Computed values

We ran r2SCAN+rVV10 on LaY2P3 in P21/m and found that its total magnetic moment is 0.00 μB per formula unit.
We ran PBE on GdBS3 in Pna21, No. 33 and found that its net moment m per formula unit is 0.00 Bohr magnetons.
We ran WC on BaSrFeBiO6 in F-43m, No. 216 (remark: other calculations of this phase find no net moment) and found that its net magnetic moment is 2.95 μB/formula unit.
We ran r2SCAN0 on CaFeOS in Cmc21 and found that its total magnetic moment is 0.00 μB/formula unit.
When NaPd3AsP5 in Cc, No. 9 is calculated with r2SCAN, the magnetic moment is 0.00 μB/formula unit.
We ran r2SCAN+U on MoOF2 in P2/m and found that its total magnetic moment per formula unit is 0.00 μB.
When Mn5As4 in Cmc21 is calculated with r2SCAN, the magnetic moment is 3.7 μB per formula unit.
When Rb6Br5 in C2/m is calculated with r2SCAN+rVV10, the total magnetic moment is 1.0 μB/formula unit.